First-principles data

Formula, Space group, Case, Theory, Remark, Result
ilmenite-type MgSnO3, R-3, electrons, r2SCAN with spin–orbit coupling, -, thermoelectric power at 600 K and a carrier density of 1e+18 cm⁻³ -438 μV/K; thermoelectric power at 600 K and a carrier density of 1e+19 cm⁻³ -245 μV/K; thermoelectric power at 600 K and a carrier density of 1e+20 cm⁻³ -88 μV/K
rock-salt rubidium iodide, Fm-3m, positive charge carriers (holes), r2SCAN with spin–orbit coupling, -, thermoelectric power at 600 K and a carrier density of 1e+18 cm⁻³ 728 μV/K; thermoelectric power at 600 K and a carrier density of 1e+19 cm⁻³ 530 μV/K; thermoelectric power at 600 K and a carrier density of 1e+20 cm⁻³ 334 μV/K; thermoelectric power at 600 K and a carrier density of 1e+21 cm⁻³ 157 μV/K
BiI3 (bismuth triiodide), P-31m, conduction-band electrons, r2SCAN with spin–orbit coupling, -, thermoelectric power at 600 K and a carrier density of 1e+18 cm⁻³ -470 μV/K; thermoelectric power at 600 K and a carrier density of 1e+19 cm⁻³ -277 μV/K; thermoelectric power at 600 K and a carrier density of 1e+20 cm⁻³ -119 μV/K; thermoelectric power at 600 K and a carrier density of 1e+21 cm⁻³ -54 μV/K
Bi6WO12, R-3, conduction-band electrons, r2SCAN with spin–orbit coupling, -, thermoelectric power at 600 K and a carrier density of 1e+18 cm⁻³ -611 μV/K; thermoelectric power at 600 K and a carrier density of 1e+19 cm⁻³ -414 μV/K; thermoelectric power at 600 K and a carrier density of 1e+20 cm⁻³ -233 μV/K; thermoelectric power at 600 K and a carrier density of 1e+21 cm⁻³ -108 μV/K
cubic perovskite potassium calcium chloride, -, conduction-band electrons, HSE06 with spin–orbit coupling, -, thermoelectric power at 600 K and a carrier density of 1e+18 cm⁻³ -483 μV/K; thermoelectric power at 600 K and a carrier density of 1e+19 cm⁻³ -288 μV/K; thermoelectric power at 600 K and a carrier density of 1e+20 cm⁻³ -116 μV/K
ZnIn2Se2S2, P1, positive charge carriers (holes), HSE06 with spin–orbit coupling, -, thermoelectric power at 600 K and a carrier density of 1e+18 cm⁻³ 597 μV/K; thermoelectric power at 600 K and a carrier density of 1e+19 cm⁻³ 401 μV/K; thermoelectric power at 600 K and a carrier density of 1e+20 cm⁻³ 223 μV/K; thermoelectric power at 600 K and a carrier density of 1e+21 cm⁻³ 103 μV/K
Ag2CdGeS4, Pmn21, electrons, r2SCAN with spin–orbit coupling, -, thermoelectric power at 600 K and a carrier density of 1e+18 cm⁻³ -362 μV/K; thermoelectric power at 600 K and a carrier density of 1e+19 cm⁻³ -178 μV/K; thermoelectric power at 600 K and a carrier density of 1e+20 cm⁻³ -58 μV/K
Ba3Ga2Ge4O14, P321, holes, HSE06 with spin–orbit coupling, "The holes are so heavy that they may hop rather than move in bands, which the calculation assumes", thermoelectric power at 600 K and a carrier density of 1e+18 cm⁻³ 807 μV/K; thermoelectric power at 600 K and a carrier density of 1e+19 cm⁻³ 608 μV/K; thermoelectric power at 600 K and a carrier density of 1e+20 cm⁻³ 410 μV/K; thermoelectric power at 600 K and a carrier density of 1e+21 cm⁻³ 214 μV/K
Ba2Zn2ClF7, P21/m, electrons, r2SCAN with spin–orbit coupling, -, thermoelectric power at 600 K and a carrier density of 1e+18 cm⁻³ -508 μV/K; thermoelectric power at 600 K and a carrier density of 1e+19 cm⁻³ -312 μV/K; thermoelectric power at 600 K and a carrier density of 1e+20 cm⁻³ -135 μV/K
NbRhGe, F-43m, positive charge carriers (holes), r2SCAN with spin–orbit coupling, "The undoped crystal's own electrons and holes change the coefficient by 10 μV/K or more up to 10¹⁹ per cm³ at 900 K, and the second set's often at heavier doping and lower temperature too. Those values hang on the gap, and on giving electrons and holes the same relaxation time. HSE06 gives these bands a gap of 1.33 eV", thermoelectric power at 600 K and a carrier density of 1e+18 cm⁻³ 720 μV/K; thermoelectric power at 600 K and a carrier density of 1e+19 cm⁻³ 524 μV/K; thermoelectric power at 600 K and a carrier density of 1e+20 cm⁻³ 334 μV/K; thermoelectric power at 600 K and a carrier density of 1e+21 cm⁻³ 180 μV/K
Ca5Ga6O14, Cmc2_1, positive charge carriers (holes), r2SCAN with spin–orbit coupling, "The holes are so heavy that they may hop rather than move in bands, which the calculation assumes", thermoelectric power at 600 K and a carrier density of 1e+18 cm⁻³ 783 μV/K; thermoelectric power at 600 K and a carrier density of 1e+19 cm⁻³ 585 μV/K; thermoelectric power at 600 K and a carrier density of 1e+20 cm⁻³ 386 μV/K; thermoelectric power at 600 K and a carrier density of 1e+21 cm⁻³ 188 μV/K
MgS (magnesium sulfide), R3m, positive charge carriers (holes), HSE06 with spin–orbit coupling, -, thermoelectric power at 600 K and a carrier density of 1e+18 cm⁻³ 746 μV/K; thermoelectric power at 600 K and a carrier density of 1e+19 cm⁻³ 548 μV/K; thermoelectric power at 600 K and a carrier density of 1e+20 cm⁻³ 353 μV/K
SrCaAgBi, F-43m, positive charge carriers (holes), HSE06 with spin–orbit coupling, -, thermoelectric power at 600 K and a carrier density of 1e+18 cm⁻³ -28 μV/K; thermoelectric power at 600 K and a carrier density of 1e+19 cm⁻³ -7 μV/K; thermoelectric power at 600 K and a carrier density of 1e+20 cm⁻³ 117 μV/K; thermoelectric power at 600 K and a carrier density of 1e+21 cm⁻³ 66 μV/K
SnF4 (tin(IV) fluoride), I4/mmm, positive charge carriers (holes), r2SCAN with spin–orbit coupling, -, thermoelectric power at 600 K and a carrier density of 1e+18 cm⁻³ 880 μV/K; thermoelectric power at 600 K and a carrier density of 1e+19 cm⁻³ 682 μV/K; thermoelectric power at 600 K and a carrier density of 1e+20 cm⁻³ 484 μV/K; thermoelectric power at 600 K and a carrier density of 1e+21 cm⁻³ 290 μV/K
monoclinic silver antimony sulfide, C2/c, positive charge carriers (holes), HSE06 with spin–orbit coupling, -, thermoelectric power at 600 K and a carrier density of 1e+18 cm⁻³ 743 μV/K; thermoelectric power at 600 K and a carrier density of 1e+19 cm⁻³ 545 μV/K; thermoelectric power at 600 K and a carrier density of 1e+20 cm⁻³ 347 μV/K; thermoelectric power at 600 K and a carrier density of 1e+21 cm⁻³ 155 μV/K
BaSr2Bi2, P-3m1, positive charge carriers (holes), HSE06 with spin–orbit coupling, -, thermoelectric power at 600 K and a carrier density of 1e+18 cm⁻³ 570 μV/K; thermoelectric power at 600 K and a carrier density of 1e+19 cm⁻³ 374 μV/K; thermoelectric power at 600 K and a carrier density of 1e+20 cm⁻³ 197 μV/K; thermoelectric power at 600 K and a carrier density of 1e+21 cm⁻³ 88 μV/K
LaMoN3, R3c, positive charge carriers (holes), r2SCAN with spin–orbit coupling, "The undoped crystal's own electrons and holes change the coefficient by 10 μV/K or more up to 10¹⁸ per cm³ at 900 K, and the second set's often at heavier doping and lower temperature too. Those values hang on the gap, and on giving electrons and holes the same relaxation time. r2SCAN usually makes a gap too narrow. HSE06 gives these bands a gap of 1.91 eV", thermoelectric power at 600 K and a carrier density of 1e+18 cm⁻³ 727 μV/K; thermoelectric power at 600 K and a carrier density of 1e+19 cm⁻³ 529 μV/K; thermoelectric power at 600 K and a carrier density of 1e+20 cm⁻³ 333 μV/K; thermoelectric power at 600 K and a carrier density of 1e+21 cm⁻³ 158 μV/K
Sr2MgGe2O7 melilite, -, positive charge carriers (holes), HSE06 with spin–orbit coupling, "The holes are so heavy that they may hop rather than move in bands, which the calculation assumes", thermoelectric power at 600 K and a carrier density of 1e+18 cm⁻³ 876 μV/K; thermoelectric power at 600 K and a carrier density of 1e+19 cm⁻³ 678 μV/K; thermoelectric power at 600 K and a carrier density of 1e+20 cm⁻³ 479 μV/K; thermoelectric power at 600 K and a carrier density of 1e+21 cm⁻³ 280 μV/K
SrNb2O6, P21/c, electrons, r2SCAN with spin–orbit coupling, -, thermoelectric power at 600 K and a carrier density of 1e+18 cm⁻³ -725 μV/K; thermoelectric power at 600 K and a carrier density of 1e+19 cm⁻³ -526 μV/K; thermoelectric power at 600 K and a carrier density of 1e+20 cm⁻³ -329 μV/K; thermoelectric power at 600 K and a carrier density of 1e+21 cm⁻³ -144 μV/K
In6S7 (hexaindium heptasulfide), P2_1/m, positive charge carriers (holes), r2SCAN with spin–orbit coupling, "The undoped crystal's own electrons and holes change the coefficient by 10 μV/K or more up to 10¹⁸ per cm³ at 600 K and up to 10¹⁹ at 900 K, and the second set's often at heavier doping and lower temperature too. Those values, of which some even have their sign reversed, hang on the gap, and on giving electrons and holes the same relaxation time. r2SCAN usually makes a gap too narrow. HSE06 gives these bands a gap of 0.81 eV", thermoelectric power at 600 K and a carrier density of 1e+18 cm⁻³ 364 μV/K; thermoelectric power at 600 K and a carrier density of 1e+19 cm⁻³ 302 μV/K; thermoelectric power at 600 K and a carrier density of 1e+20 cm⁻³ 127 μV/K
Mg2GeO4, Fd-3m, holes, HSE06 with spin–orbit coupling, -, thermoelectric power at 600 K and a carrier density of 1e+18 cm⁻³ 825 μV/K; thermoelectric power at 600 K and a carrier density of 1e+19 cm⁻³ 626 μV/K; thermoelectric power at 600 K and a carrier density of 1e+20 cm⁻³ 429 μV/K; thermoelectric power at 600 K and a carrier density of 1e+21 cm⁻³ 234 μV/K
cubic SZO, -, conduction-band electrons, HSE06 with spin–orbit coupling, -, thermoelectric power at 600 K and a carrier density of 1e+18 cm⁻³ -624 μV/K; thermoelectric power at 600 K and a carrier density of 1e+19 cm⁻³ -427 μV/K; thermoelectric power at 600 K and a carrier density of 1e+20 cm⁻³ -236 μV/K; thermoelectric power at 600 K and a carrier density of 1e+21 cm⁻³ -88 μV/K
Zr2Ni2InBi, I-42d, positive charge carriers (holes), r2SCAN with spin–orbit coupling, "The undoped crystal's own electrons and holes change the coefficient by 10 μV/K or more up to 10¹⁹ per cm³ at 600 K and up to 10²⁰ at 900 K, and the second set's often at heavier doping and lower temperature too. Those values, of which some even have their sign reversed, hang on the gap, and on giving electrons and holes the same relaxation time. HSE06 gives these bands a gap of 0.50 eV", thermoelectric power at 600 K and a carrier density of 1e+18 cm⁻³ -2 μV/K; thermoelectric power at 600 K and a carrier density of 1e+19 cm⁻³ 468 μV/K; thermoelectric power at 600 K and a carrier density of 1e+20 cm⁻³ 328 μV/K; thermoelectric power at 600 K and a carrier density of 1e+21 cm⁻³ 143 μV/K
SiO2 (silica), C222_1, positive charge carriers (holes), r2SCAN with spin–orbit coupling, -, thermoelectric power at 600 K and a carrier density of 1e+18 cm⁻³ 773 μV/K; thermoelectric power at 600 K and a carrier density of 1e+19 cm⁻³ 575 μV/K; thermoelectric power at 600 K and a carrier density of 1e+20 cm⁻³ 377 μV/K; thermoelectric power at 600 K and a carrier density of 1e+21 cm⁻³ 186 μV/K
Sb4Se3S3, Pmc2_1, conduction-band electrons, r2SCAN with spin–orbit coupling, "The undoped crystal's own electrons and holes change the coefficient by 10 μV/K or more up to 10¹⁸ per cm³ at 900 K, and the second set's often at heavier doping and lower temperature too. Those values hang on the gap, and on giving electrons and holes the same relaxation time. r2SCAN usually makes a gap too narrow. HSE06 gives these bands a gap of 1.40 eV", thermoelectric power at 600 K and a carrier density of 1e+18 cm⁻³ -587 μV/K; thermoelectric power at 600 K and a carrier density of 1e+19 cm⁻³ -389 μV/K; thermoelectric power at 600 K and a carrier density of 1e+20 cm⁻³ -194 μV/K; thermoelectric power at 600 K and a carrier density of 1e+21 cm⁻³ -32 μV/K
La3Ga2AlO9, P-3m1, conduction-band electrons, HSE06 with spin–orbit coupling, -, thermoelectric power at 600 K and a carrier density of 1e+18 cm⁻³ -549 μV/K; thermoelectric power at 600 K and a carrier density of 1e+19 cm⁻³ -352 μV/K; thermoelectric power at 600 K and a carrier density of 1e+20 cm⁻³ -168 μV/K; thermoelectric power at 600 K and a carrier density of 1e+21 cm⁻³ -46 μV/K
Li3NbO4, Pmn21, electrons, r2SCAN with spin–orbit coupling, "The electrons are so heavy that they may hop rather than move in bands, which the calculation assumes", thermoelectric power at 600 K and a carrier density of 1e+18 cm⁻³ -822 μV/K; thermoelectric power at 600 K and a carrier density of 1e+19 cm⁻³ -624 μV/K; thermoelectric power at 600 K and a carrier density of 1e+20 cm⁻³ -426 μV/K; thermoelectric power at 600 K and a carrier density of 1e+21 cm⁻³ -230 μV/K
half-Heusler HfIrSb, F-43m, positive charge carriers (holes), HSE06 with spin–orbit coupling, -, thermoelectric power at 600 K and a carrier density of 1e+18 cm⁻³ 580 μV/K; thermoelectric power at 600 K and a carrier density of 1e+19 cm⁻³ 383 μV/K; thermoelectric power at 600 K and a carrier density of 1e+20 cm⁻³ 198 μV/K; thermoelectric power at 600 K and a carrier density of 1e+21 cm⁻³ 77 μV/K
GaGeSb, P-3m1, electrons, r2SCAN with spin–orbit coupling, "The undoped crystal's own electrons and holes change the coefficient by 10 μV/K or more up to 10²⁰ per cm³ at 300 K, up to 10²⁰ at 600 K and up to 10²⁰ at 900 K, and the second set's often at heavier doping and lower temperature too. Those values, of which some even have their sign reversed, hang on the overlap, and on giving electrons and holes the same relaxation time. r2SCAN can close a real gap", thermoelectric power at 600 K and a carrier density of 1e+18 cm⁻³ 0 μV/K; thermoelectric power at 600 K and a carrier density of 1e+19 cm⁻³ -2 μV/K; thermoelectric power at 600 K and a carrier density of 1e+20 cm⁻³ -26 μV/K; thermoelectric power at 600 K and a carrier density of 1e+21 cm⁻³ -41 μV/K
Na2UF8, I4/mmm, positive charge carriers (holes), r2SCAN with spin–orbit coupling, "The holes are so heavy that they may hop rather than move in bands, which the calculation assumes", thermoelectric power at 600 K and a carrier density of 1e+18 cm⁻³ 793 μV/K; thermoelectric power at 600 K and a carrier density of 1e+19 cm⁻³ 595 μV/K; thermoelectric power at 600 K and a carrier density of 1e+20 cm⁻³ 397 μV/K; thermoelectric power at 600 K and a carrier density of 1e+21 cm⁻³ 206 μV/K
AgMg2AlSe4, I-42m, conduction-band electrons, HSE06 with spin–orbit coupling, -, thermoelectric power at 600 K and a carrier density of 1e+18 cm⁻³ -372 μV/K; thermoelectric power at 600 K and a carrier density of 1e+19 cm⁻³ -186 μV/K; thermoelectric power at 600 K and a carrier density of 1e+20 cm⁻³ -58 μV/K
Be2Si2AsP3, C2, conduction-band electrons, r2SCAN with spin–orbit coupling, -, thermoelectric power at 600 K and a carrier density of 1e+18 cm⁻³ -525 μV/K; thermoelectric power at 600 K and a carrier density of 1e+19 cm⁻³ -332 μV/K; thermoelectric power at 600 K and a carrier density of 1e+20 cm⁻³ -172 μV/K; thermoelectric power at 600 K and a carrier density of 1e+21 cm⁻³ -72 μV/K